First-principles data

Q: What does r2SCAN+rVV10 give for BaRuSnP (space group P4/nmm, No. 129)?
A: The density is 6.40 g/cm^3.

Task: estimate the GGA-PBEsol result for CsTi6O6N3 (space group P-31m, No. 162).
Answer: density 4.29 g/cm^3, E_hull (compound itself excluded from the hull) 13 meV per atom and DOS at EF 0.44 per eV per atom

Task: estimate the r2SCAN meta-GGA result for BaCo4N2 (space group I41/amd).
Answer: density 6.82 g/cm^3, E_hull (compound itself excluded from the hull) 270 meV per atom, E_coh per atom 4.38 eV per atom and DOS at EF 0.47 per eV per atom

Q: What does r2SCAN+rVV10 give for La2Sc2O (space group P4/mmm, No. 123)?
A: The density is 5.35 g/cm^3, the E_hull (compound itself excluded from the hull) is 3 meV per atom, the E_coh per atom is 5.26 eV per atom and the DOS at EF is 0.64 per eV per atom.

Q: What does r2SCAN+rVV10 give for ordered Mg0.75Hg0.25S (space group P-43m, No. 215)?
A: The density is 3.59 g/cm^3, the E_hull (compound itself excluded from the hull) is 57 meV per atom and the E_coh per atom is 3.59 eV per atom.

Task: estimate the r2SCAN meta-GGA result for Y4RhIr (space group C2/c).
Answer: density 7.14 g/cm^3

Q: What does r2SCAN meta-GGA give for amorphous Fe83P17 (remark: a learned potential made the glass)?
A: The density is 7.198 g/cm^3, the CN_avg is 12.439, the average bond distance is 2.573 Å and the ΔE_form is -0.074 eV per atom.

Q: What does r2SCAN+rVV10 give for Cs4BaI6 (space group R-3c, No. 167)?
A: The density is 4.12 g/cm^3, the E_hull (compound itself excluded from the hull) is 34 meV per atom and the E_coh per atom is 3.13 eV per atom.

Q: What does r2SCAN meta-GGA give for GdCu4Au (space group F-43m, No. 216)?
A: The density is 11.3 g/cm^3.

Task: estimate the GGA-PBEsol result for Mn2Co4AlGe (space group P4/mmm, No. 123) (1 + 1 superlattice).
Answer: density 8.249 g/cm^3, mean NN distance 2.438 Å, length of lattice vector a 3.986 Å, length of lattice vector c 5.640 Å, mean interatomic distance between germanium and its 8 nearest neighbouring atoms 2.434 Å and mean interatomic distance between aluminum and its 8 nearest neighbouring atoms 2.449 Å

Q: What does r2SCAN+rVV10 give for Cs3Mg2Cl7 (space group I4/mmm, No. 139)?
A: The density is 3.37 g/cm^3, the E_hull (compound itself excluded from the hull) is 5 meV per atom and the E_coh per atom is 3.61 eV per atom.

Q: What does r2SCAN meta-GGA give for TaCu2 (space group Fmmm)?
A: The density is 12.41 g/cm^3, the mean NN distance is 2.569 Å, the length of lattice vector a is 3.927 Å, the b-axis length is 3.932 Å, the length of lattice vector c is 10.67 Å and the average distance from the Ta site to its 12 nearest neighbors is 2.752 Å.